Computed values

| crystal | space group | method | result |
|---|---|---|---|
| TaTi3C2Si2 | Pmm2, #25 | PET-OMat-S (machine-learned potential) | volume of the unit cell 111.0 Å³; number of atoms in the cell 8 |
| Sr3Pt | P6322, #182 | PBEsol | volume of the unit cell 323.3 Å³; number of atoms in the cell 8 |
| RuIr5 | P4/mmm, #123 | r2SCAN | volume of the unit cell (6 atoms) 84.53 Å³ |
| CaHfPt2 | Amm2 | vdW-DF-C09 | volume of the unit cell 155.0 Å³; number of atoms in the cell 8; volume per atom 19.38 Å³ |
| HfPt6Si4 | P-6m2, #187 | PBEsol | volume of the unit cell (11 atoms) 165.7 Å³ |
| HfTiNb2C2N2 | P3m1, #156 | CHGNet 0.3.0 (machine-learned potential) | volume of the unit cell 88.76 Å³; number of atoms in the cell 8 |
| Mg2Zn2SSe2Te | Amm2, #38 | r2SCAN | volume of the unit cell 401.7 Å³; number of atoms in the cell 16 |
| CuPt3Sn4Te4 | P1 | rev-vdW-DF2 | volume of the unit cell 282.2 Å³; number of formula units Z 1; volume per atom 23.52 Å³ |
| WSi2C3 | P3m1, #156 | r2SCAN | volume of the unit cell 67.11 Å³; number of atoms in the cell 6 |
| C6F4S4 | P21/c, #14 | rVV10 | volume of the unit cell 428.5 Å³; number of atoms in the cell 28 |
| Ga3InN4 | I4/mmm, #139 | PBEsol | volume of the unit cell 164.5 Å³; number of formula units Z 2 |
| Mg3PtCu2 | P4/mmm | HSE06 | volume of the unit cell 94.18 Å³; number of atoms in the cell 6; volume per atom 15.70 Å³ |